First-principles data

[DFT-PBE] B1 indium mononitride: cell volume V (Z = 4) = 104.4 Å³
[r²SCAN+rVV10] trigonal SrCu2SiSe4 in P3121, trigonal: cell volume V (24 atoms) = 550.3 Å³
[HISS] trigonal ordered Hf0.5Zr0.5Ni2 in P-3m1, trigonal: cell volume V = 162.3 Å³, number of atoms in the cell = 12
[AM05] ZrSnTe in P4/nmm: cell volume V (Z = 2) = 141.7 Å³
[DFT (LDA)] tremolite Ca2Mg5Si8O22(OH)2: cell volume V = 874.9 Å³, number of formula units Z = 2
[DFT-PBEsol] monoclinic Ta3HfNbC5 in Cm, monoclinic: cell volume V (20 atoms) = 232.7 Å³
[MACE-MPA-0+D3(BJ) (machine-learned potential)] Al2PSb in R3m: cell volume V (hexagonal axes) = 577.3 Å³, number of atoms in the cell = 24
[DFT-PBEsol] hexagonal V3TaNb2C6 in P-6, hexagonal: cell volume V = 132.5 Å³, number of formula units Z = 1
[DFT-PBEsol] orthorhombic dicalcium silicide in Pnma, orthorhombic: cell volume V (12 atoms) = 318.8 Å³, volume per atom = 26.56 Å³
[DFT (LDA)] tetragonal ordered MgHf0.5Zr0.5Cu2 in P4/mmm, tetragonal: cell volume V (8 atoms) = 120.4 Å³
[DFT-r2SCAN] tetragonal Hf3Ru2Pt in P4/mmm, tetragonal: cell volume V = 103.9 Å³, number of formula units Z = 1
[DFT-r2SCAN] tetragonal AgGa5Se8 in P-42m, tetragonal: cell volume V = 350.8 Å³, number of atoms in the cell = 14
[DFT-r2SCAN] orthorhombic In3GaAs2Sb2 in Pmm2, orthorhombic: cell volume V = 242.1 Å³, number of formula units Z = 1
[r²SCAN+rVV10] orthorhombic TlPb2NpCl8 in Pmmm, orthorhombic: cell volume V = 341.8 Å³, number of formula units Z = 1, volume per atom = 28.48 Å³
[DFT-PBEsol] hexagonal BaCaAs2 in P-6m2, hexagonal: cell volume V = 121.9 Å³, number of formula units Z = 1, volume per atom = 30.48 Å³
[DFT-HSE06] rhombohedral BaNi6Cr6GeO18 in R-3, rhombohedral: cell volume V (hexagonal axes, 96 atoms) = 976.3 Å³
[DFT-r2SCAN] mixed-valence perovskite CsAuI3: cell volume V = 856.2 Å³, number of formula units Z = 4
[HSE03] Mn5Si2Al in I4/mmm (remark: doubtful: it relaxed to a cell whose proportions differ from the given one's by over 8%): cell volume V = 244.5 Å³, number of formula units Z = 2
[DFT-r2SCAN] hexagonal Mn2Be3Ge3 in P63/mcm, hexagonal: cell volume V (16 atoms) = 213.4 Å³
[GFN1-xTB (tight binding)] rhombohedral AgCuCl2 in R-3m, rhombohedral: cell volume V (hexagonal axes) = 226.8 Å³, number of formula units Z = 3, volume per atom = 18.90 Å³
[DFT-PBE] monoclinic HfTi2N3 in C2/m, monoclinic: cell volume V (12 atoms) = 124.1 Å³, volume per atom = 10.34 Å³
[DFT-PBEsol] tetragonal Pd6Zn2SiP in P4mm, tetragonal: cell volume V = 145.4 Å³, number of formula units Z = 1
[PET-MAD-S 1.6 (machine-learned potential)] orthorhombic Ta3WNbC5 in Imm2, orthorhombic: cell volume V (Z = 2) = 219.6 Å³
[DFT-PBE] rhombohedral TiNbCAl in R3m, rhombohedral: cell volume V (hexagonal axes) = 173.6 Å³, number of atoms in the cell = 12